First-principles data

HfZr2O3 [P-62m, hexagonal]; r2SCAN meta-GGA; bulk modulus B0: 213 GPa
Co3AlSi5 [Imm2, orthorhombic]; r2SCAN meta-GGA; mean E_vac for a set of vacancies: 1.36 eV